According to DFT (r2SCAN), Ag2CsF8Hf (C2/m) has a cell volume of 452.2 Å³, a number of atoms in the cell of 24 and a volume per atom of 18.84 Å³.
According to DFT-LDA, GaN6Y5 (P-6m2) has a volume of the conventional unit cell of 186.0 Å³ and a number of atoms in the cell of 12.
According to r²SCAN+rVV10, AuScTe2 (P21/c) has a volume of the conventional unit cell (Z = 4) of 454.6 Å³.
At the EAM (force field) level, α-W shows a unit cell volume (2 atoms) of 30.96 Å³ and a volume per atom of 15.48 Å³.
At the DFT (r2SCAN) level, RuSiTi2 (Cm) shows a unit cell volume of 2346 Å³ and a number of atoms in the cell of 160.
At the DFT (r2SCAN) level, ordered CaCuAs0.5Sb0.5 (P-6m2) shows a conventional cell volume of 130.3 Å³, a number of atoms in the cell of 6 and a volume per atom of 21.72 Å³.
At the r²SCAN+D3(BJ) level, PdAl3 (Pnma) shows a conventional cell volume (Z = 4) of 255.4 Å³ and a volume per atom of 15.96 Å³.
At the DFT (PBEsol) level, Ga4Pt2ScSr (Amm2) shows a unit cell volume of 291.3 Å³, a number of atoms in the cell of 16 and a volume per atom of 18.21 Å³.